| crystal | symmetry | theory | remark | result |
|---|---|---|---|---|
| Li₂Mg₁₂ScAlO₁₆ | P4/mmm | r2SCAN+rVV10 | - | magnetic moment per formula unit 0.00 μB |
| CaAgBi | P6₃mc | HSE06+D3 | - | net magnetic moment 0.00 μB/formula unit |
| CrPdAs | P6̄2m | GGA-PBE | - | magnetic moment 3.19 μB/formula unit |
| Pt₈NiAg | P2/m | DFT-LDA | another spin order may be lower | magnetic moment 0.82 μB per formula unit |
| CuBr2 | P-3m1 | vdW-DF2 | another spin order may be lower | net moment 1.00 μB/formula unit |
| HgCr₄O₇ | C2/c | PBE+U | another spin order may be lower | total magnetic moment 12.0 μB per formula unit |
| ReGaSi | P4/mmm | r²SCAN | - | total magnetic moment per formula unit 0.00 μB |
| Ca₄NiAu₇ | Pm | r²SCAN | - | magnetic moment per formula unit 0.00 μB |